Simulation summary

When RbCdGaBr6 in P312 is calculated with PET-OMAD-S (machine-learned potential), the cell volume V (9 atoms) is 310.8 Å³ and the volume per atom is 34.53 Å³.

We ran DFT (r2SCAN) on ScTaIr2Sb2 in Pmn21 and found that its cell volume V (Z = 2) is 244.0 Å³.

When La5Ge4 in Pnma is calculated with DFT (r2SCAN), the cell volume V (36 atoms) is 1043 Å³.

We ran DFT (r2SCAN) on Sc2Zr4GaC4Br in P63/mmc and found that its cell volume V (24 atoms) is 375.8 Å³.

We ran r2SCAN+rVV10 on In5P3S3 in Cm and found that its cell volume V is 571.3 Å³ and its number of atoms in the cell is 22.

We ran DFT (PBEsol) on IrRh2Fe3Co2 in Fmmm and found that its cell volume V is 384.2 Å³ and its number of atoms in the cell is 32.

When cobaltic chloride in P3212 is calculated with r2SCAN+rVV10 (remark: doubtful: the cells may differ in a second way, such as a distortion that only some of them made, so their differences needn't come from the stated change), the cell volume V (24 atoms) is 488.0 Å³ and the volume per atom is 20.33 Å³.

When TiRuAl in Amm2 is calculated with DFT (r2SCAN), the cell volume V (Z = 8) is 368.3 Å³.

When BaCu4Se3 in R-3m is calculated with DFT (r2SCAN), the cell volume V (hexagonal axes, Z = 3) is 482.4 Å³.

We ran MACE-MPA-0 (machine-learned potential) on LaBiO2Te in I4mm and found that its cell volume V is 216.0 Å³, its number of formula units Z is 2 and its volume per atom is 21.60 Å³.

When HgGaO2 in C2/m is calculated with r2SCANh, the cell volume V is 222.7 Å³ and the number of formula units Z is 4.

We ran DFT (PBEsol) on TaW7 in P4/mmm and found that its cell volume V (8 atoms) is 127.0 Å³.

We ran DFT (r2SCAN) on calcium thioaluminate in I-4 and found that its cell volume V (14 atoms) is 324.2 Å³ and its volume per atom is 23.15 Å³.

When ordered ScZrSe2.5S0.5 in Pm is calculated with DFT (r2SCAN), the cell volume V is 239.6 Å³ and the number of atoms in the cell is 10.

When Zr2PdN in R-3m is calculated with DFT (LDA), the cell volume V (hexagonal axes) is 180.7 Å³ and the number of formula units Z is 3.

We ran DFT (r2SCAN) on UBO4 in I41/amd and found that its cell volume V (24 atoms) is 256.6 Å³.

When TaSe2 in P63/mmc is calculated with DFT (LDA), the cell volume V is 125.3 Å³ and the number of atoms in the cell is 6.

We ran MACE-MPA-0+D3(BJ) (machine-learned potential) on post-perovskite magnesium metagermanate and found that its cell volume V (20 atoms) is 184.0 Å³.

When ZnBe5N4 in Pmmn is calculated with DFT (r2SCAN), the cell volume V is 156.8 Å³ and the number of formula units Z is 2.

When Li6Ag2B in Fm-3m is calculated with DFT (PBEsol), the cell volume V (Z = 4) is 545.3 Å³.

We ran hybrid DFT (HSE06) on ScBiS3 in P21/m and found that its cell volume V is 261.3 Å³, its number of formula units Z is 2 and its volume per atom is 26.13 Å³.

When RhCo2Pt3 in P4/mmm is calculated with DFT (PBE), the cell volume V is 83.79 Å³ and the number of formula units Z is 1.

When NaAlSe2 in C2/c is calculated with PET-OMat-S+D3(BJ) (machine-learned potential) (remark: doubtful: it relaxed to a cell whose proportions differ from the given one's by over 8%), the cell volume V (16 atoms) is 369.2 Å³.

When SrHf2F10 in C2/c is calculated with DFT (r2SCAN), the cell volume V (Z = 4) is 759.7 Å³.

When B3N2P in C222 is calculated with DFT (LDA), the cell volume V is 181.4 Å³ and the number of atoms in the cell is 24.

We ran PET-OMat-S (machine-learned potential) on Ti2RhAl3 in P3m1 and found that its cell volume V (6 atoms) is 96.68 Å³ and its volume per atom is 16.11 Å³.

We ran DFT (PBEsol) on Hf3Ti3GeSi2 in P-62m and found that its cell volume V (Z = 1) is 152.4 Å³.

When HfWN in P4/nmm is calculated with PET-OMat-S (machine-learned potential), the cell volume V is 80.36 Å³ and the number of atoms in the cell is 6.

When MoOsB4 in Pnma is calculated with DFT (r2SCAN), the cell volume V is 220.3 Å³ and the number of atoms in the cell is 24.

When ordered AlAs0.5P0.5 in P3m1 is calculated with DFT (PBEsol), the cell volume V is 86.60 Å³ and the number of atoms in the cell is 4.

When orpiment (As2S3) in P21/c is calculated with r2SCAN+D3, the cell volume V is 472.8 Å³ and the number of formula units Z is 4.

We ran DFT (PBEsol) on TaSi3C4 in P3m1 and found that its cell volume V (8 atoms) is 89.87 Å³.